Simulation summary

[an optimally tuned hybrid (PBE-based)] wolframite-type scandium tantalate (space group P2/c, no. 13): optimally tuned short-range exact-exchange fraction = 25.3 %, mean-square spread of the Wannier orbital chosen for optimal tuning = 1.07 Å²
[an optimally tuned hybrid (PBE-based)] Bi₄RuI₂ (space group I4/m, no. 87): optimally tuned short-range exact-exchange fraction = 6.2 %, mean-square spread of the Wannier orbital chosen for optimal tuning = 4.30 Å²
[an optimally tuned hybrid (PBE-based)] sodium yttrium carbonate (space group R-3c, no. 167): optimally tuned short-range exact-exchange fraction = 36.3 %, mean-square spread of the Wannier orbital chosen for optimal tuning = 1.55 Å²
[an optimally tuned hybrid (PBE-based)] yttrium lithium fluoride (space group I4₁/a, no. 88): optimally tuned short-range exact-exchange fraction = 44.9 %, mean-square spread of the Wannier orbital chosen for optimal tuning = 0.58 Å²
[an optimally tuned hybrid (PBE-based)] TlTaKrCl6 (space group F-43m): optimally tuned short-range exact-exchange fraction = 38.3 %, mean-square spread of the Wannier orbital chosen for optimal tuning = 1.47 Å²
[an optimally tuned hybrid (PBE-based)] mercury(II) tungstate (space group P2/c, no. 13): optimally tuned short-range exact-exchange fraction = 20.5 %, mean-square spread of the Wannier orbital chosen for optimal tuning = 1.09 Å²
[an optimally tuned hybrid (PBE-based)] Pt₂SeBr₂ (space group I-4m2, no. 119): optimally tuned short-range exact-exchange fraction = 21.7 %, mean-square spread of the Wannier orbital chosen for optimal tuning = 1.39 Å²
[an optimally tuned hybrid (PBE-based)] CdAlGeN3 (space group Cc): optimally tuned short-range exact-exchange fraction = 20.7 %, mean-square spread of the Wannier orbital chosen for optimal tuning = 1.60 Å²